Calculated properties

[r²SCAN] BaNi2In2 (space group C2/m): C46 = 1.8 GPa
[r²SCAN] Tm2Sn2O7 (space group Fd-3m): C11 = 356 GPa, C12 = 112 GPa, C44 = 97.9 GPa
[r²SCAN] BaAl2(P2O7)2 (space group #2): C44 = 62.0 GPa, C55 = 51.5 GPa, C66 = 60.5 GPa, C14 = 0.0 GPa, C15 = 8.9 GPa, C16 = -1.6 GPa
[r²SCAN] MnNiAs (space group #189): C11 = 205 GPa, C12 = 83.8 GPa, C13 = 75.9 GPa, C33 = 183 GPa, C44 = 40.8 GPa